Computed values

## CsZnInI4 in P21/m
r2SCAN+rVV10 results
In 5p electron count per atom (filled states): 1.0
I 5p electron count per atom (filled states): 5.5
barycentre of the filled part of the I 5p band referenced to the valence band edge Ev: -1.90 eV

## La2RhTl8 in P4/mmm
DFT (r2SCAN) results
Tl 6s electron count per atom (filled states): 1.4
EF-referenced center of mass of the occupied Tl 6s partial DOS: -6.34 eV
Tl 6p electron count per atom (filled states): 1.7
EF-referenced center of mass of the occupied Tl 6p partial DOS: -2.66 eV

## SrCd2P2 in P-3m1, #164
DFT (r2SCAN) results
Cd 4d electron count per atom (filled states): 10
barycentre of the filled part of the Cd 4d band referenced to the valence band edge Ev: -8.75 eV
P 3p electron count per atom (filled states): 4.8
barycentre of the filled part of the P 3p band referenced to the valence band edge Ev: -2.24 eV

## Ba2ThTcO6 in Fm-3m, #225
DFT (r2SCAN) results
Ba 5p electron count per atom (filled states): 5.9
barycentre of the filled part of the Ba 5p band referenced to the valence band edge Ev: -12.82 eV
Th 6d electron count per atom (filled states): 1.6
barycentre of the filled part of the Th 6d band referenced to the valence band edge Ev: -4.14 eV
Th 5f electron count per atom (filled states): 0.8
barycentre of the filled part of the Th 5f band referenced to the valence band edge Ev: -3.17 eV

## Ra2ZnTeO6 in Fm-3m
DFT (r2SCAN) results
O 2p electron count per atom (filled states): 5.2
barycentre of the filled part of the O 2p band referenced to the valence band edge Ev: -1.75 eV

## C18H20MnN4O6S2 in P-1, #2
r2SCAN+rVV10 results
C 2p electron count per atom (filled states): 2.5
barycentre of the filled part of the C 2p band referenced to the valence band edge Ev: -6.45 eV
O 2p electron count per atom (filled states): 4.8
barycentre of the filled part of the O 2p band referenced to the valence band edge Ev: -5.01 eV
S 3p electron count per atom (filled states): 4.3
barycentre of the filled part of the S 3p band referenced to the valence band edge Ev: -2.97 eV

## ZrI5 in P-1, #2
r2SCAN+rVV10 results
Zr 4d electron count per atom (filled states): 2.7
I 5p electron count per atom (filled states): 5.2
barycentre of the filled part of the I 5p band referenced to the valence band edge Ev: -1.77 eV

## C18H12N2O in Pc, #7
r2SCAN+rVV10 results
N 2p electron count per atom (filled states): 3.3
barycentre of the filled part of the N 2p band referenced to the valence band edge Ev: -5.12 eV